| compound | symmetry | theory | calculated Eg [eV] |
|---|---|---|---|
| Li4PtSiO6 | C2 | r2SCAN | 2.99 |